According to DFT-r2SCAN, Ag$_{2}$Au$_{5}$Zn$_{5}$ (No. 12) has an orbital-resolved DOS at E$_{F}$ for Ag 4d (eV⁻¹ per Ag atom) of 0.044, an orbital-resolved DOS at E$_{F}$ for Au 5d (eV⁻¹ per Au atom) of 0.062 and an orbital-resolved DOS at E$_{F}$ for Zn 3d (eV⁻¹ per Zn atom) of 0.005.
According to DFT-r2SCAN, YMnSi2 (Pnma) has an orbital-resolved DOS at E$_{F}$ for Y 4d (eV⁻¹ per Y atom) of 0.60, an orbital-resolved DOS at E$_{F}$ for Mn 3d (eV⁻¹ per Mn atom) of 0.99 and an orbital-resolved DOS at E$_{F}$ for Si 3p (eV⁻¹ per Si atom) of 0.19.
According to DFT-r2SCAN, YMgPt$_{4}$Si$_{2}$ (No. 38) has an orbital-resolved DOS at E$_{F}$ for Y 4d (eV⁻¹ per Y atom) of 0.42, an orbital-resolved DOS at E$_{F}$ for Pt 5d (eV⁻¹ per Pt atom) of 0.17 and an orbital-resolved DOS at E$_{F}$ for Si 3p (eV⁻¹ per Si atom) of 0.32.
According to DFT-r2SCAN, MgIn$_{2}$Ga$_{4}$ (No. 65) has an orbital-resolved DOS at E$_{F}$ for In 5s (eV⁻¹ per In atom) of 0.098, an orbital-resolved DOS at E$_{F}$ for In 5p (eV⁻¹ per In atom) of 0.27, an orbital-resolved DOS at E$_{F}$ for Ga 4s (eV⁻¹ per Ga atom) of 0.11 and an orbital-resolved DOS at E$_{F}$ for Ga 4p (eV⁻¹ per Ga atom) of 0.29.